Computed values

According to r2SCAN, NpLa₂LiS₆ [P2₁/c, no. 14] has an electron band mass of 6.20 m_0.
At the r²SCAN shifted to the HSE06 gap level, OsFr₂F₆ [P-3m1, no. 164] shows a RI (long-wavelength limit) of 1.60, an ion-clamped dielectric constant of 2.57, an optical constant n at 589 nm of 1.62, a static electronic birefringence of 0.023, a Δn at 589 nm of 0.024 and a direct absorption onset at α = 1 μm⁻¹ of 3.86 eV.
At the r²SCAN+rVV10 level, ZrCaSe₃ [P6₃/mmc, no. 194] shows a DOS at the Fermi level of 0.089 per eV per atom.
According to r2SCAN, Ge incorporated on the Ga sublattice adjacent to C incorporated on the O sublattice in β-Ga₂O₃ [C2/m, no. 12] (remark: C_O–Ge_Ga(+5) may not be converged; the host may rearrange around C_O–Ge_Ga(+5)) has a metastable ε(6+/5+) − E_v of -0.36 eV and a metastable ε(5+/4+) − E_v of 1.00 eV.
According to r2SCAN, AgGa [Pmmn] has an energy width ΔE of the hyperbolic window of 0.00 eV and an average interband contribution to Im(ε) in the 800–2500 nm range of 58.
At the r²SCAN+rVV10 level, R-3c Fe2O3(0001) on P63mc CdSe(0001)A shows a work per unit area to separate the interface into two free surfaces of 1.11 J/m^2, a minimum atom–atom distance between film and substrate of 2.34 Å and an interfacial dipole of -0.77 eV.
According to MS-PBEl, AlTa₂Zr₃ [Cmmm, no. 65] has a calculated band gap E_g of 0.00 eV.
At the r²SCAN with HSE06 band edges level, Ge incorporated on the P sublattice in Sn₂Ag₃Si₃P₆ [I-43m, no. 217] (under the most favorable growth conditions for the defect) shows a defect formation energy at the valence band maximum (q = 0) of 0.15 eV and a defect formation energy at the valence band maximum (q = -1) of 0.18 eV.
According to r²SCAN+rVV10, VCuNi [P-6m2] has a ΔH_f of 0.05 eV per atom.
According to r²SCAN+rVV10, CeHCl₅ [C2/c, no. 15] has a formation energy relative to the convex hull of 85 meV/atom, a cohesive energy of the solid of 3.63 eV per atom and a volumetric mass density of 2.88 g/cm3.
According to HSE06, CdPtY₂ [Fm-3m, no. 225] has a calculated band gap E_g of 0.00 eV.
At the r2SCAN level, ordered HfCuGe₀.₅Si₀.₅As [P-4m2, no. 115] shows an atomic volume of 16.1 Å³/atom.
At the r²SCAN+rVV10 level, NaB15 [Imma] shows a calculated band gap E_g of 0.00 eV.
At the HSE06 level, ordered Ba₀.₅Ca₁.₅Zn [P4mm, no. 99] shows a lowest optical-branch frequency at the BZ center (negative for an imaginary mode) of 42.44 cm⁻¹.
In the lab, NiS (R3m) shows a formation enthalpy of -82 kJ/mol (millerite, 298.15 K). At the PBEsol level, rhombohedral NiS shows a ΔH_f of -0.47 eV per atom.
At the r²SCAN+rVV10 level, NpH3CPO5 [P-1] shows a ΔH_f of -1.82 eV per atom.
At the r2SCAN level, AlMnFe₂ [P4/mmm, no. 123] shows an ε_1 at 633 nm of -5.0 and an ε_2 at 633 nm of 23.
According to r2SCAN, Y4Rh2Au [R-3m] has an absorption cross section per particle volume (C_abs/V) for a small sphere immersed in water, 400 to 700 nm of 22 μm²/μm³ and an absorption cross section per particle volume (C_abs/V) for a small sphere immersed in water, 700 to 1350 nm of 6.9 μm²/μm³.
Experiment gives BN (cubic, F-43m) a shear modulus of 409 GPa. Experiment gives BN (phase not stated) a Young's modulus of 83 GPa (ceramic, hot pressed, about 5% porosity). At the r2SCAN level, BN [P6₃mc, no. 186] shows a shear modulus G of 73 GPa and an elastic modulus of 193 GPa.
At the r2SCAN level, Pt₂Ni₆Fe [C2/m, no. 12] shows a mean net atomic charge of Fe from Bader analysis of 0.53 e, a mean net atomic charge of Ni from Bader analysis of 0.07 e and a mean net atomic charge of Pt from Bader analysis of -0.47 e.
At the r2SCAN level, VUB₄ [Pbam, no. 55] shows a U 6d projected DOS at the Fermi level (states/eV per U atom) of 0.20, a U 5f projected DOS at the Fermi level (states/eV per U atom) of 1.31, a V 3d projected DOS at the Fermi level (states/eV per V atom) of 0.94 and a B 2p projected DOS at the Fermi level (states/eV per B atom) of 0.054.
At the PBEsol level, ordered In₀.₄Al₀.₆P [Imm2, no. 44] (in the In₂Al₃As₅ lattice) shows a calculated band gap E_g of 1.22 eV.
At the r2SCAN level, NaYTiO4 [Pbcm] shows a Ti–O nearest-neighbor distance of 1.74 Å, an Y–O nearest-neighbor distance of 2.17 Å and a Na–O nearest-neighbor distance of 2.28 Å.
At the r²SCAN+U level, V₂Tb₅O₁₂ [P-1, no. 2] (remark: 4f levels left out) shows a formation energy relative to the convex hull of 9 meV/atom, a volumetric mass density of 7.38 g/cm3 and a total magnetic moment μ_tot excluding 4f electrons of 0.00 μB per formula unit.